compound & symmetry & system & method & remark & result \\
\hline
triclinic Nb3MoAl4 & P-1 & - & DFT-PBEsol & - & E_form -0.17 eV/atom \\
tetragonal YBi2Cu2O4Se2 & I4/mmm & - & DFT-r2SCAN & - & computed energy gap including spin-orbit interaction 0.00 eV \\
monoclinic Cs4IrO4 & C2/m & - & r²SCAN and HSE06 & - & vibrational frequency with the highest IR intensity 558 cm^-1; infrared intensity I_IR of the strongest IR-active phonon 1581 km/mol; sum of IR intensities 4428 km/mol; highest polar longitudinal optical phonon frequency 644 cm^-1 \\
tetragonal Ni2IrPd & P4/mmm & - & DFT-r2SCAN & - & 11 component of the elastic stiffness tensor in Voigt notation 379 GPa; 12 component of the elastic stiffness tensor in Voigt notation 150 GPa; 13 component of the elastic stiffness tensor in Voigt notation 183 GPa; 33 component of the elastic stiffness tensor in Voigt notation 289 GPa; 44 component of the elastic stiffness tensor in Voigt notation 137 GPa; 66 component of the elastic stiffness tensor in Voigt notation 87.0 GPa \\
hexagonal Sc4GeC2As & P-6m2 & - & DFT-r2SCAN & metallic, and in good metals electrons carry most of the heat & Pugh ratio (K/G) 1.54; v_l 6.90 km s⁻¹; sound velocity v_T (shear mode) 4.07 km s⁻¹; average sound velocity 4.51 km s⁻¹; Debye temperature T_D 528 K; amorphous limit of the lattice thermal conductivity 1.3 W/(m K) \\
CsKPuBr6 & P-31c & - & r²SCAN+rVV10 shifted to the HSE06 gap & - & computed excess of the optical onset over the energy gap 0.33 eV; photon energy hν at the 10 per micron onset of direct absorption 3.07 eV; direct optical absorption coefficient α at λ = 589 nm 0.00 per μm; ideal PCE at 0.5 μm absorber thickness (direct transitions only) 10.5 % \\
monoclinic Zr2Ni7 & C2/m & - & DFT-r2SCAN & - & electron-phonon coupling parameter λ_ep 0.22; proportion of the total e-ph coupling strength λ carried by the three lowest-lying branches 16 %; superconducting critical temperature T_c 0.00 K; superconducting critical temperature T_c (anisotropic calculation) 0.00 K; phonon-enhanced Sommerfeld coefficient 18 mJ/(K² mol of formula units); D(E_F) including both spins 0.71 per eV per atom \\
Cd2SnSiAs4 & I-4 & holes & HSE06 + SOC & - & Seebeck coefficient at 300 K and a carrier concentration of 1e+18 cm⁻³ 438 uV/K; Seebeck coefficient at 300 K and a carrier concentration of 1e+19 cm⁻³ 256 uV/K; Seebeck coefficient at 300 K and a carrier concentration of 1e+20 cm⁻³ 121 uV/K; Seebeck coefficient at 300 K and a carrier concentration of 1e+21 cm⁻³ 44 uV/K \\
orthorhombic SrSi2O5 & Cmce & mobile holes (h⁺) & r²SCAN + SOC & - & Seebeck coefficient at 300 K and a carrier concentration of 1e+18 cm⁻³ 658 uV/K; Seebeck coefficient at 300 K and a carrier concentration of 1e+19 cm⁻³ 460 uV/K; Seebeck coefficient at 300 K and a carrier concentration of 1e+20 cm⁻³ 264 uV/K; Seebeck coefficient at 300 K and a carrier concentration of 1e+21 cm⁻³ 81 uV/K \\
stannite Cu2ZnGeS4 & I-42m & substitutional C impurity at the Zn site (C_{Zn}), 1 of 5 replaced & DFT-HSE06 & - & ΔE_sub 7.59 eV \\
orthorhombic Y2W3O12 & Pbcn & electrons & r²SCAN + SOC & - & peak relaxation-time-normalized power factor at 300 K 7.0 ×10¹⁰ W/(m K² s); peak relaxation-time-normalized power factor at 600 K 8.4 ×10¹⁰ W/(m K² s) \\
trigonal In3AlNP3 & P3m1 & - & B1WC & - & computed minimum direct energy gap 0.239 eV \\